ScRhAl5 (space group P4/mmm), interstitial F | MS2 | binding energy of a single interstitial F atom 2.36 eV | relaxation volume of one F interstitial 9.0 Å³ | change in total magnetization of the cell upon insertion of one F atom 0.00 Bohr magnetons